Computed values

When HfNiCuAl in P6$_3$mc is calculated with r²SCAN, the aluminum 3p occupation number per atom is 2.6 and the barycentre of the filled part of the Al 3p band referenced to the Fermi energy is -3.21 eV. We ran r2SCAN+rVV10 on K$_4$TlCe$_3$Se$_8$ in R-3m and found that its cerium 4f occupation number per atom is 1.1, its barycentre of the filled part of the Ce 4f band referenced to the Fermi energy is -0.47 eV, its selenium 4p occupation number per atom is 4.8 and its barycentre of the filled part of the Se 4p band referenced to the Fermi energy is -2.17 eV. When Ce$_7$IrBr$_{12}$ in R-3 is calculated with r2SCAN+U, the bromine 4p occupation number per atom is 5.4 and the barycentre of the filled part of the Br 4p band referenced to the Fermi energy is -5.26 eV. When ZrFe$_2$Pd$_8$ in C2/m is calculated with r²SCAN, the zirconium 4d occupation number per atom is 2.8, the barycentre of the filled part of the Zr 4d band referenced to the Fermi energy is -3.14 eV, the iron 3d occupation number per atom is 6.4, the barycentre of the filled part of the Fe 3d band referenced to the Fermi energy is -3.88 eV, the palladium 4d occupation number per atom is 9.3 and the barycentre of the filled part of the Pd 4d band referenced to the Fermi energy is -3.07 eV. When TaNb$_4$Ir$_5$ in P4/mmm is calculated with r²SCAN, the tantalum 5d occupation number per atom is 3.9, the barycentre of the filled part of the Ta 5d band referenced to the Fermi energy is -3.05 eV, the niobium 4d occupation number per atom is 4.2, the barycentre of the filled part of the Nb 4d band referenced to the Fermi energy is -2.71 eV, the iridium 5d occupation number per atom is 7.9 and the barycentre of the filled part of the Ir 5d band referenced to the Fermi energy is -3.26 eV. We ran r2SCAN+U on SrLaTi$_2$O$_6$ in Pc and found that its lanthanum 5d occupation number per atom is 1.1, its centre of gravity of the occupied La 5d states with respect to the top of the valence band is -5.57 eV, its lanthanum 4f occupation number per atom is 0.2, its centre of gravity of the occupied La 4f states with respect to the top of the valence band is -4.52 eV, its titanium 3d occupation number per atom is 2.0 and its centre of gravity of the occupied Ti 3d states with respect to the top of the valence band is -4.98 eV. When CsLa$_2$CuS$_4$ in Cmcm is calculated with r2SCAN+rVV10, the cesium 5p occupation number per atom is 6.0, the centre of gravity of the occupied Cs 5p states with respect to the top of the valence band is -8.03 eV, the lanthanum 5d occupation number per atom is 1.8, the lanthanum 4f occupation number per atom is 0.2, the centre of gravity of the occupied La 4f states with respect to the top of the valence band is -1.73 eV and the copper 3d occupation number per atom is 9.7. When Ba2Ag5In5 in Pmmm is calculated with r²SCAN, the indium 5p occupation number per atom is 2.5 and the barycentre of the filled part of the In 5p band referenced to the Fermi energy is -2.76 eV. When Rb3Na2UF9 in P-3m1 is calculated with r2SCAN+U, the rubidium 4p occupation number per atom is 6.0, the centre of gravity of the occupied Rb 4p states with respect to the top of the valence band is -9.87 eV, the uranium 6d occupation number per atom is 1.2, the centre of gravity of the occupied U 6d states with respect to the top of the valence band is -5.67 eV, the uranium 5f occupation number per atom is 2.7 and the centre of gravity of the occupied U 5f states with respect to the top of the valence band is -1.34 eV. When BaRu2Sb2 in I4/mmm is calculated with r2SCAN+rVV10, the barium 5p occupation number per atom is 6.0, the barycentre of the filled part of the Ba 5p band referenced to the Fermi energy is -13.89 eV, the ruthenium 4d occupation number per atom is 7.7, the barycentre of the filled part of the Ru 4d band referenced to the Fermi energy is -2.20 eV, the antimony 5s occupation number per atom is 1.6 and the barycentre of the filled part of the Sb 5s band referenced to the Fermi energy is -10.10 eV. We ran r2SCAN+U on Eu$_2$NiMnO$_6$ double perovskite and found that its manganese 3d occupation number per atom is 4.8, its centre of gravity of the occupied Mn 3d states with respect to the top of the valence band is -4.15 eV, its oxygen 2p occupation number per atom is 4.9 and its centre of gravity of the occupied O 2p states with respect to the top of the valence band is -2.85 eV. When CaIr2SiAs in P4/nmm is calculated with r²SCAN, the arsenic 4p occupation number per atom is 3.6 and the barycentre of the filled part of the As 4p band referenced to the Fermi energy is -4.84 eV. When SeF in P1 is calculated with r2SCAN+rVV10, the selenium 4p occupation number per atom is 3.3, the centre of gravity of the occupied Se 4p states with respect to the top of the valence band is -3.12 eV, the fluorine 2p occupation number per atom is 5.3 and the centre of gravity of the occupied F 2p states with respect to the top of the valence band is -5.60 eV. When ZrRh$_2$ in P6$_3$/mmc is calculated with r²SCAN, the zirconium 4d occupation number per atom is 2.8, the barycentre of the filled part of the Zr 4d band referenced to the Fermi energy is -3.05 eV, the rhodium 4d occupation number per atom is 8.3 and the barycentre of the filled part of the Rh 4d band referenced to the Fermi energy is -2.70 eV. We ran r²SCAN on Pd5Sb in Cmmm and found that its palladium 4d occupation number per atom is 9.4, its barycentre of the filled part of the Pd 4d band referenced to the Fermi energy is -2.67 eV, its antimony 5s occupation number per atom is 1.6, its barycentre of the filled part of the Sb 5s band referenced to the Fermi energy is -10.14 eV, its antimony 5p occupation number per atom is 3.0 and its barycentre of the filled part of the Sb 5p band referenced to the Fermi energy is -4.92 eV. When KLiTiTe$_3$ in P2$_1$/m is calculated with r2SCAN+rVV10, the tellurium 5p occupation number per atom is 4.7 and the centre of gravity of the occupied Te 5p states with respect to the top of the valence band is -2.43 eV. When In4(P2S6)3 in P21/c is calculated with r2SCAN+rVV10, the indium 5s occupation number per atom is 1.0, the centre of gravity of the occupied In 5s states with respect to the top of the valence band is -6.14 eV, the indium 5p occupation number per atom is 1.6, the phosphorus 3p occupation number per atom is 2.9, the sulfur 3p occupation number per atom is 4.5 and the centre of gravity of the occupied S 3p states with respect to the top of the valence band is -2.55 eV. We ran r2SCAN+U on SrUCl$_6$ in R-3 and found that its uranium 6d occupation number per atom is 2.1, its uranium 5f occupation number per atom is 2.7, its centre of gravity of the occupied U 5f states with respect to the top of the valence band is -0.74 eV, its chlorine 3p occupation number per atom is 5.5 and its centre of gravity of the occupied Cl 3p states with respect to the top of the valence band is -2.31 eV. When LaHoPdTe$_3$ in P2$_1$/m is calculated with r2SCAN+rVV10, the tellurium 5s occupation number per atom is 1.7, the barycentre of the filled part of the Te 5s band referenced to the Fermi energy is -11.51 eV, the tellurium 5p occupation number per atom is 4.4 and the barycentre of the filled part of the Te 5p band referenced to the Fermi energy is -3.17 eV. We ran r²SCAN on LaSc$_2$Ag in P4/mmm and found that its silver 4d occupation number per atom is 9.7 and its barycentre of the filled part of the Ag 4d band referenced to the Fermi energy is -5.21 eV. We ran r²SCAN on Cu$_2$AgAl in Pmmn and found that its copper 3d occupation number per atom is 9.8, its barycentre of the filled part of the Cu 3d band referenced to the Fermi energy is -3.22 eV, its silver 4d occupation number per atom is 9.8, its barycentre of the filled part of the Ag 4d band referenced to the Fermi energy is -5.79 eV, its aluminum 3p occupation number per atom is 2.8 and its barycentre of the filled part of the Al 3p band referenced to the Fermi energy is -3.78 eV. When TaNiRh$_2$ in P4/mmm is calculated with r²SCAN, the tantalum 5d occupation number per atom is 3.8, the barycentre of the filled part of the Ta 5d band referenced to the Fermi energy is -3.57 eV, the nickel 3d occupation number per atom is 8.7, the barycentre of the filled part of the Ni 3d band referenced to the Fermi energy is -2.09 eV, the rhodium 4d occupation number per atom is 8.3 and the barycentre of the filled part of the Rh 4d band referenced to the Fermi energy is -3.21 eV. When Ba2ScTeO6 in Fm-3m is calculated with r²SCAN, the barium 5p occupation number per atom is 5.9, the barycentre of the filled part of the Ba 5p band referenced to the Fermi energy is -13.15 eV, the scandium 3d occupation number per atom is 1.2, the barycentre of the filled part of the Sc 3d band referenced to the Fermi energy is -4.93 eV, the tellurium 5s occupation number per atom is 1.2 and the barycentre of the filled part of the Te 5s band referenced to the Fermi energy is -10.00 eV. We ran r²SCAN on LaCo$_2$SiC in Cmcm and found that its lanthanum 5d occupation number per atom is 2.3, its lanthanum 4f occupation number per atom is 0.2, its barycentre of the filled part of the La 4f band referenced to the Fermi energy is -2.38 eV, its cobalt 3d occupation number per atom is 7.8, its barycentre of the filled part of the Co 3d band referenced to the Fermi energy is -2.15 eV and its silicon 3p occupation number per atom is 3.0. We ran r²SCAN on NaGeSbO5 in Pna21 and found that its germanium 4s occupation number per atom is 0.5, its centre of gravity of the occupied Ge 4s states with respect to the top of the valence band is -7.01 eV, its germanium 4p occupation number per atom is 1.0, its centre of gravity of the occupied Ge 4p states with respect to the top of the valence band is -3.78 eV, its antimony 5s occupation number per atom is 0.7 and its centre of gravity of the occupied Sb 5s states with respect to the top of the valence band is -7.95 eV. When LaSc$_2$Pd$_3$ in P4/mmm is calculated with r²SCAN, the lanthanum 5d occupation number per atom is 2.3, the barycentre of the filled part of the La 5d band referenced to the Fermi energy is -1.88 eV, the lanthanum 4f occupation number per atom is 0.2, the barycentre of the filled part of the La 4f band referenced to the Fermi energy is -1.68 eV, the scandium 3d occupation number per atom is 1.7 and the barycentre of the filled part of the Sc 3d band referenced to the Fermi energy is -2.41 eV. We ran r²SCAN on GaNb(PO4)2(SO4) in Cc and found that its phosphorus 3p occupation number per atom is 1.0, its centre of gravity of the occupied P 3p states with respect to the top of the valence band is -5.10 eV, its sulfur 3p occupation number per atom is 1.2, its centre of gravity of the occupied S 3p states with respect to the top of the valence band is -6.81 eV, its oxygen 2p occupation number per atom is 4.9 and its centre of gravity of the occupied O 2p states with respect to the top of the valence band is -3.08 eV. When Fr2AgScBr6 in Fm-3m is calculated with r2SCAN+rVV10, the silver 4d occupation number per atom is 9.9, the centre of gravity of the occupied Ag 4d states with respect to the top of the valence band is -1.94 eV, the scandium 3d occupation number per atom is 1.6, the bromine 4p occupation number per atom is 5.6 and the centre of gravity of the occupied Br 4p states with respect to the top of the valence band is -1.68 eV. When Mn$_{11}$Pd$_{21}$ in P4/mmm is calculated with r²SCAN, the manganese 3d occupation number per atom is 5.4, the barycentre of the filled part of the Mn 3d band referenced to the Fermi energy is -3.18 eV, the palladium 4d occupation number per atom is 9.4 and the barycentre of the filled part of the Pd 4d band referenced to the Fermi energy is -2.76 eV. When Ga$_3$Al in I4/mmm is calculated with r²SCAN, the gallium 4s occupation number per atom is 1.2, the barycentre of the filled part of the Ga 4s band referenced to the Fermi energy is -5.38 eV, the gallium 4p occupation number per atom is 1.9, the barycentre of the filled part of the Ga 4p band referenced to the Fermi energy is -4.52 eV, the aluminum 3p occupation number per atom is 1.8 and the barycentre of the filled part of the Al 3p band referenced to the Fermi energy is -4.88 eV. When YTi$_2$Ga$_4$ in I4/mmm is calculated with r²SCAN, the gallium 4p occupation number per atom is 2.3 and the barycentre of the filled part of the Ga 4p band referenced to the Fermi energy is -3.03 eV. When LaAu$_{11}$Zn in C2/m is calculated with r²SCAN, the lanthanum 5d occupation number per atom is 2.1, the barycentre of the filled part of the La 5d band referenced to the Fermi energy is -3.50 eV, the lanthanum 4f occupation number per atom is 0.2, the barycentre of the filled part of the La 4f band referenced to the Fermi energy is -2.56 eV, the gold 5d occupation number per atom is 9.7 and the barycentre of the filled part of the Au 5d band referenced to the Fermi energy is -4.50 eV.